DFT results

## tetragonal GaRh5Mg2B2 (P4/mbm)
r²SCAN results
N(EF): 0.25 per eV per atom

## trigonal Al2GaP2As (P3m1)
MVS results
calculated band gap: 2.0 eV

## monoclinic NbCuO3 (C2/m), (001) biaxial strain, ε∥ = +2.4%, ε⊥ = 0
GGA-PBEsol results
remark: without LO-TO splitting
highest optical phonon frequency at Γ: 879 cm⁻¹

## orthorhombic Cs2SiP2 (Ibam), holes
r²SCAN+SOC results
thermoelectric power (TEP) at 300 K with doping of 1e+18 per cubic centimetre: 495 uV/K
thermoelectric power (TEP) at 300 K with doping of 1e+19 per cubic centimetre: 300 uV/K
thermoelectric power (TEP) at 300 K with doping of 1e+20 per cubic centimetre: 130 uV/K
thermoelectric power (TEP) at 300 K with doping of 1e+21 per cubic centimetre: 46 uV/K